## Heusler Ru2MnSi(111) slab (space group Fm-3m, no. 225), terminated by Mn over Ru
r2SCAN meta-GGA results
E_vac − EF: 4.20 eV

## monoclinic Na2Ni3O5(113) slab (space group C2/m, no. 12)
r²SCAN+U+rVV10 results
E_vac − EF: 4.57 eV

## Ca3AlN (space group Pm-3m), (111) surface
r2SCAN meta-GGA results
E_vac − EF: 3.30 eV

## orthorhombic WRuCu2Al6(010) slab (space group Amm2, no. 38), 6.4 Å thin film
r2SCAN meta-GGA results
E_vac − EF: 4.57 eV

## NbGa2Al (space group I-4m2), (112) surface
r2SCAN meta-GGA results
E_vac − EF: 4.27 eV

## rhombohedral Y3Rh4Hg(11-20) slab (space group R-3m, no. 166)
r2SCAN meta-GGA results
E_vac − EF: 3.71 eV

## Fe3Co4, (001) slab, t_film ≈ 10 Å, surface ∥ parent {100}_cubic, outermost Co → Mn
WC results
E_vac − EF: 3.41 eV

## monoclinic Rh7Bi4S4(20-1) slab (space group C2/m, no. 12), terminated by Bi over Bi and RhS2
r2SCAN meta-GGA results
E_vac − EF: 4.63 eV

## tetragonal Ni8Pd(110) slab (space group I4/mmm, no. 139), terminated by Ni2Pd over 3 Ni
r2SCAN meta-GGA results
E_vac − EF: 4.91 eV

## trigonal K3Na4Mn12Ga4As12Te4(10-10) slab (space group P-3m1, no. 164)
r2SCAN meta-GGA results
E_vac − EF: 3.50 eV

## trigonal BiPtTeO6(10-13) slab (space group P-31c, no. 163), terminated by O over PtO2 and O
r2SCAN meta-GGA results
E_vac − EF: 5.81 eV

## monoclinic Sc5Co2(001) slab (space group C2/c, no. 15), 12.6 Å thin film
DFT (PBEsol) results
E_vac − EF: 3.46 eV

## PrZnGa (space group P63/mmc), (11-24) surface
r2SCAN meta-GGA results
E_vac − EF: 3.47 eV

## ZrRuRhAl (space group F-43m), (111) surface, ending in half a plane of Rh over Zr
r2SCAN meta-GGA results
E_vac − EF: 3.53 eV

## half-Heusler NbCoSb(110) slab
r2SCAN meta-GGA results
E_vac − EF: 4.30 eV

## trigonal Y3As2Te(10-12) slab (space group P-3m1, no. 164), terminated by Y over YAs2Te
r²SCAN+rVV10 results
E_vac − EF: 3.11 eV

## AlB2-type calcium disilicide(11-20) slab (space group P6/mmm, no. 191)
r2SCAN meta-GGA results
E_vac − EF: 3.70 eV

## Ca2PdPtSn4 (space group Amm2), (010) surface, ending in Ca2PdPtSn4 over Ca2PdPtSn4
r2SCAN meta-GGA results
E_vac − EF: 3.93 eV

## Heusler ScNi2Al(111) slab, terminated by Sc over Ni
r2SCAN meta-GGA results
E_vac − EF: 2.65 eV

## CsZn2As2 (space group I4/mmm), (114) surface
r2SCAN meta-GGA results
E_vac − EF: 3.73 eV

## MgZn3 (space group R-3m), (10-11) surface, ending in Zn over 2 Zn, Zn and 2 Zn
r2SCAN meta-GGA results
E_vac − EF: 4.45 eV

## BaCaSn3 (space group Cmce), (100) surface, ending in 2 Ca over Ba
r2SCAN meta-GGA results
E_vac − EF: 2.05 eV

## cubic ThAu2Cd(110) slab (space group Fm-3m, no. 225)
r2SCAN meta-GGA results
E_vac − EF: 3.68 eV

## orthorhombic Ca3Ag2Zn(100) slab (space group Cmmm, no. 65), 5.1 Å thin film
r2SCAN meta-GGA results
E_vac − EF: 2.69 eV